Calculated properties

We ran MS-B86bl on Al3GaP3Sb (Cm, #8) and found that its unit cell volume is 366.8 Å³ and its number of formula units Z is 2.

We ran PBEsol on BaSrScFeO6 (F-43m) (remark: not the ground state) and found that its unit cell volume is 484.1 Å³ and its number of atoms in the cell is 40.

We ran SOGGA on Pb2S2Se3Zn3 (R3m, #160) and found that its unit cell volume (hexagonal axes) is 777.7 Å³ and its number of formula units Z is 3.

When CeCmO4 (P4/mmm) is calculated with r2SCAN, the unit cell volume is 79.38 Å³ and the number of atoms in the cell is 6.

When F2N2Sn (Cm, #8) is calculated with r2SCAN+rVV10, the unit cell volume is 191.0 Å³ and the number of atoms in the cell is 10.

We ran MACE-MPA-0+D3(BJ) (machine-learned potential) on ordered Ga0.25Al0.75N (Cm, #8) and found that its unit cell volume (16 atoms) is 171.1 Å³.

We ran r2SCAN on CaO3Sb (R3, #146) and found that its unit cell volume (hexagonal axes, Z = 6) is 418.2 Å³.

We ran r2SCAN+rVV10 on hexagonal BN and found that its unit cell volume (Z = 2) is 35.54 Å³.

We ran vdW-DF on Fe2GeZr (Fm-3m, #225) and found that its unit cell volume is 226.2 Å³ and its number of atoms in the cell is 16.

When CoNbSi (P-62m, #189) is calculated with PBEsol, the unit cell volume (Z = 3) is 117.8 Å³.

When Mg6NiGe2H6 (P-3m1) is calculated with r2SCAN, the unit cell volume is 192.9 Å³ and the number of atoms in the cell is 15.

We ran HSE06+D3 on Cr2GeC MAX phase (P63/mmc) and found that its unit cell volume (Z = 2) is 94.88 Å³.

We ran r2SCAN+rVV10 on CoGeMnZr (F-43m, #216) and found that its unit cell volume (Z = 4) is 214.6 Å³.

When SSeZn2 (Pmn2_1, #31) is calculated with PBE+D3(BJ), the unit cell volume is 168.4 Å³ and the number of formula units Z is 2.

We ran PBEsol on BaHfN2 (P4/nmm, #129) and found that its unit cell volume is 140.0 Å³ and its number of atoms in the cell is 8.

When C2PTa3 (P6_3/mmc, #194) is calculated with PBEsol, the unit cell volume (Z = 2) is 148.3 Å³.

When BiCo5Ti (P-3, #147) is calculated with r2SCAN, the unit cell volume (Z = 8) is 807.0 Å³.

When NaIrSe2 (P-3m1) is calculated with PBEsol, the unit cell volume (Z = 1) is 81.65 Å³ and the volume per atom is 20.41 Å³.

We ran r2SCAN+D3(BJ) on Bi2O6S (C2/c, #15) and found that its unit cell volume (36 atoms) is 466.0 Å³.

When Pb2SnTiO6 (R3m) is calculated with MACE-MPA-0 (machine-learned potential), the unit cell volume (hexagonal axes, Z = 3) is 405.8 Å³ and the volume per atom is 13.53 Å³.

When CdHgZn2S4 (Aem2) is calculated with HSE06, the unit cell volume (32 atoms) is 725.0 Å³.

When Mg3Au2Cu (Cmmm) is calculated with r2SCAN, the unit cell volume (Z = 2) is 201.4 Å³.

When HgSe2Zn (R3m, #160) is calculated with Stillinger-Weber (force field), the unit cell volume (hexagonal axes) is 303.3 Å³, the number of formula units Z is 3 and the volume per atom is 25.27 Å³.

When AlInO3 (Cm, #8) is calculated with PBEsol, the unit cell volume is 222.9 Å³, the number of formula units Z is 4 and the volume per atom is 11.15 Å³.

When PbC5 (P3m1) is calculated with PET-MAD-S 1.6 (machine-learned potential), the unit cell volume is 58.89 Å³ and the number of formula units Z is 1.

We ran GFN1-xTB (tight binding) on B3PAs2 (Imm2) and found that its unit cell volume (Z = 2) is 152.2 Å³.

When CaIn2O8Si2 (P2_1/c, #14) is calculated with r2SCAN, the unit cell volume is 375.7 Å³ and the number of atoms in the cell is 26.

When AgCd2Zn (P4mm, #99) is calculated with PBEsol, the unit cell volume is 71.07 Å³ and the number of atoms in the cell is 4.

We ran revPBE on cubic CoSe2 and found that its unit cell volume is 205.0 Å³ and its number of atoms in the cell is 12.

When Rb2Na2PBr (P4mm) is calculated with PET-MAD-S 1.6 (machine-learned potential), the unit cell volume is 197.0 Å³ and the number of formula units Z is 1.

We ran r2SCAN+rVV10 on ordered Hg0.5Cd1.5AsBr (Pmma, #51) and found that its unit cell volume is 475.8 Å³, its number of atoms in the cell is 16 and its volume per atom is 29.74 Å³.

We ran r2SCAN on Pt3Zr5 (P6_3/mcm, #193) and found that its unit cell volume is 318.2 Å³, its number of atoms in the cell is 16 and its volume per atom is 19.89 Å³.